First-principles data

BaFe2TiO6 [R3m, #160] by r2SCAN+U -> conventional cell volume (hexagonal axes) 2839 Å³, number of formula units Z 24
BeCd2S3 [P-3m1, #164] by BEEF-vdW -> volume of the conventional unit cell 109.0 Å³, number of formula units Z 1
Sr2RuAuZn6 [C2/m] by PBEsol -> volume of the unit cell 434.1 Å³, number of atoms in the cell 20, volume per atom 21.71 Å³
Ge2SiH [P1, #1] by r2SCAN+rVV10 -> conventional cell volume 432.5 Å³, number of formula units Z 6